DFT results

crystal	space group	case	method	remark	result	observed
TaMo	Cmmm	-	r²SCAN	-	lowest optical phonon at the zone centre (negative if imaginary) 176.4 cm⁻¹; mean linear thermal expansion coefficient at 300 K 5.563 10⁻⁶/K; mean Grüneisen parameter at 300 K 1.648; heat capacity at constant pressure at 300 K 48.50 J/(mol K); entropy at 298.15 K 65.22 J/(mol K)	-
amorphous Co<sub>70</sub>W<sub>5</sub>B<sub>25</sub>	-	-	r²SCAN	a learned potential made the glass	vibrational entropy at 300 K 2.95 k_B per atom; zero-point energy 51.4 meV/atom	-
Sc<sub>3</sub>IrO<sub>6</sub>	#148	-	r²SCAN, harmonic, at constant volume	-	harmonic heat capacity at 298 K by r2SCAN 188 J/(mol K)	-
WNi4	I4/m	-	PBEsol+DMFT	-	electronic heat capacity coefficient γ 13.560 mJ/(mol K²)	-
Sc<sub>2</sub>RhPt	#123	-	r²SCAN	-	energy above hull 15 meV/atom; cohesive energy 5.98 eV/atom; states at Fermi level 0.48 per eV per atom; unenhanced Sommerfeld coefficient 4.56 mJ/(mol K²); density 9.40 g/cm³; formation energy with spin-orbit coupling -1.167 eV/atom	-
TiMoRh<sub>6</sub>	#123	-	r²SCAN	-	energy above hull 0.0 meV/atom; cohesive energy 5.85 eV/atom; states at Fermi level 0.50 per eV per atom; unenhanced Sommerfeld coefficient 9.36 mJ/(mol K²); density 11.31 g/cm³	-
ordered BaMg<sub>0.5</sub>Zn<sub>0.5</sub>	#123	-	r²SCAN	-	energy above hull 66 meV/atom; cohesive energy 1.89 eV/atom; states at Fermi level 0.74 per eV per atom; unenhanced Sommerfeld coefficient 3.50 mJ/(mol K²); density 3.99 g/cm³	-
Ta<sub>3</sub>W	#71	-	r²SCAN	-	vibrational entropy (50 K) 13.6 J/(mol K); vibrational entropy (100 K) 50.8 J/(mol K); vibrational entropy (200 K) 108.8 J/(mol K); vibrational entropy (298 K) 146.4 J/(mol K); vibrational entropy (600 K) 214.8 J/(mol K); vibrational entropy (1000 K) 265.6 J/(mol K)	-
MgCuAu2	P4/mmm	-	r²SCAN	-	energy above hull 25 meV/atom; cohesive energy 3.45 eV/atom; states at Fermi level 0.26 per eV per atom; unenhanced Sommerfeld coefficient 2.44 mJ/(mol K²); density 12.59 g/cm³; formation energy with spin-orbit coupling -0.341 eV/atom	-
MgPtTeO<sub>6</sub>	#163	-	r²SCAN	-	vibrational entropy (50 K) 7.2 J/(mol K); vibrational entropy (100 K) 29.7 J/(mol K); vibrational entropy (200 K) 88.2 J/(mol K); vibrational entropy (298 K) 143.1 J/(mol K); vibrational entropy (600 K) 272.7 J/(mol K); vibrational entropy (1000 K) 380.7 J/(mol K)	-
NiCu5	P-3m1	(10-10) surface, 6.5 Å film	PBEsol+DMFT	-	electronic heat capacity coefficient γ 13.782 mJ/(mol K²)	-
BaMnSe<sub>2</sub>	#14	-	r²SCAN+rVV10	-	vibrational entropy (50 K) 27.6 J/(mol K); vibrational entropy (100 K) 70.0 J/(mol K); vibrational entropy (200 K) 128.8 J/(mol K); vibrational entropy (298 K) 166.8 J/(mol K); vibrational entropy (600 K) 235.2 J/(mol K); vibrational entropy (1000 K) 285.6 J/(mol K)	-
Hf<sub>2</sub>ZrN<sub>4</sub>	#63	-	r²SCAN, harmonic, at constant volume	-	harmonic heat capacity at 298 K by r2SCAN 132.3 J/(mol K)	-
HfNbSi<sub>4</sub>C<sub>6</sub>	#8	-	PBEsol+DMFT	-	electronic heat capacity coefficient γ 15.17 mJ/(mol K²)	-
Sc<sub>2</sub>Hf<sub>4</sub>C<sub>3</sub>S<sub>3</sub>	#15	-	r²SCAN	-	energy above hull 42 meV/atom; cohesive energy 6.96 eV/atom; states at Fermi level 0.36 per eV per atom; unenhanced Sommerfeld coefficient 10.2 mJ/(mol K²); density 8.65 g/cm³; formation energy with spin-orbit coupling -1.525 eV/atom	-
InBF4	Pnma	-	r²SCAN	-	vibrational entropy (50 K) 49.8 J/(mol K); vibrational entropy (100 K) 95.4 J/(mol K); vibrational entropy (200 K) 153.0 J/(mol K); vibrational entropy (298 K) 193.8 J/(mol K); vibrational entropy (600 K) 279.6 J/(mol K); vibrational entropy (1000 K) 351.0 J/(mol K)	-
BaPtZn<sub>2</sub>P	#107	-	r²SCAN	-	energy above hull 100 meV/atom; cohesive energy 3.55 eV/atom; states at Fermi level 0.31 per eV per atom; unenhanced Sommerfeld coefficient 3.65 mJ/(mol K²); density 8.06 g/cm³; formation energy with spin-orbit coupling -0.730 eV/atom	-
TiV<sub>2</sub>C<sub>2</sub> (010) surface	#71	4.0 Å thick layer	PBEsol+DMFT	-	electronic heat capacity coefficient γ 14.270 mJ/(mol K²)	-
Hf<sub>3</sub>Ti<sub>3</sub>CoSeS	#174	+1.6% biaxial (0001) strain at constant perpendicular cell length	PBEsol+DMFT	-	electronic heat capacity coefficient γ 15.804 mJ/(mol K²)	-
Ni6Pt12Cu	R-3	-	r²SCAN	-	energy above hull 44 meV/atom; cohesive energy 5.35 eV/atom; states at Fermi level 1.04 per eV per atom; unenhanced Sommerfeld coefficient 46.4 mJ/(mol K²); density 17.38 g/cm³; formation energy with spin-orbit coupling -0.079 eV/atom	-
RhCo (110) surface	#99	3.7 Å thick layer	PBEsol+DMFT	-	electronic heat capacity coefficient γ 60.60 mJ/(mol K²)	-
Y<sub>2</sub>ScGaN	#123	-	r²SCAN	-	energy above hull 38 meV/atom; cohesive energy 5.14 eV/atom; states at Fermi level 0.44 per eV per atom; unenhanced Sommerfeld coefficient 5.15 mJ/(mol K²); density 5.15 g/cm³	-
BiCu<sub>2</sub>Se<sub>3</sub>	#9	-	r²SCAN+rVV10	-	energy above hull 76 meV/atom; cohesive energy 3.37 eV/atom; states at Fermi level 0.62 per eV per atom; unenhanced Sommerfeld coefficient 8.70 mJ/(mol K²); density 6.75 g/cm³; formation energy with spin-orbit coupling -0.186 eV/atom	-
Ga3Se4	Pnnm	-	PET-MAD, harmonic, at constant volume, on a structure that the potential relaxed and DFT didn't	-	harmonic heat capacity at 298 K by a learned potential 164.5 J/(mol K)	-
Sc2MnZn16	R3m	-	r²SCAN	-	energy above hull 14 meV/atom; cohesive energy 2.03 eV/atom; states at Fermi level 0.30 per eV per atom; unenhanced Sommerfeld coefficient 13.3 mJ/(mol K²); density 6.95 g/cm³	-
wurtzite ZnSe	#186	-	PET-OMAD-S (machine-learned potential)	-	lowest optical phonon at the zone centre (negative if imaginary) 54.42 cm⁻¹; mean linear thermal expansion coefficient at 300 K 8.921 10⁻⁶/K; thermal expansion coefficient across the c axis at 300 K 8.994 10⁻⁶/K; thermal expansion coefficient along the c axis at 300 K 8.775 10⁻⁶/K; mean Grüneisen parameter at 300 K 0.969; heat capacity at constant pressure at 300 K 47.70 J/(mol K)	ZnSe (F-43m): linear thermal expansion coefficient 7.1 10⁻⁶/K (300 K), linear thermal expansion coefficient 7 10⁻⁶/K (298 K, approximate value), heat capacity 49 J/(mol K) (polycrystal, CVD); ZnSe (zincblende, F-43m): linear thermal expansion coefficient 7.7 10⁻⁶/K (300 K), Grüneisen parameter 0 (low-temperature limit, from thermal expansion)
Ni<sub>2</sub>Ga<sub>3</sub>	#164	-	r²SCAN	-	vibrational entropy (50 K) 11.0 J/(mol K); vibrational entropy (100 K) 47.0 J/(mol K); vibrational entropy (200 K) 112.0 J/(mol K); vibrational entropy (298 K) 157.0 J/(mol K); vibrational entropy (600 K) 241.0 J/(mol K); vibrational entropy (1000 K) 304.0 J/(mol K)	-
SbTeSe<sub>3</sub>	#11	-	r²SCAN+rVV10	-	energy above hull 109 meV/atom; cohesive energy 2.72 eV/atom; states at Fermi level 0.39 per eV per atom; unenhanced Sommerfeld coefficient 4.60 mJ/(mol K²); density 5.42 g/cm³; formation energy with spin-orbit coupling -0.039 eV/atom	-
ScZrSe<sub>3</sub>	#188	-	r²SCAN	-	energy above hull 55 meV/atom; cohesive energy 5.19 eV/atom; states at Fermi level 0.24 per eV per atom; unenhanced Sommerfeld coefficient 2.90 mJ/(mol K²); density 5.08 g/cm³	-
Na2Cu2MnS4	C2/m	-	r²SCAN	-	energy above hull 43 meV/atom; cohesive energy 3.60 eV/atom; states at Fermi level 0.44 per eV per atom; unenhanced Sommerfeld coefficient 9.27 mJ/(mol K²); density 3.68 g/cm³	-
La<sub>2</sub>Ag<sub>12</sub>Al<sub>5</sub>	#166	-	r²SCAN	-	energy above hull 40 meV/atom; cohesive energy 3.38 eV/atom; states at Fermi level 0.43 per eV per atom; unenhanced Sommerfeld coefficient 19.0 mJ/(mol K²); density 7.84 g/cm³	-
SrZn2AlGe	Imm2	-	r²SCAN	-	energy above hull 11 meV/atom; cohesive energy 2.85 eV/atom; states at Fermi level 0.22 per eV per atom; unenhanced Sommerfeld coefficient 2.65 mJ/(mol K²); density 5.26 g/cm³	-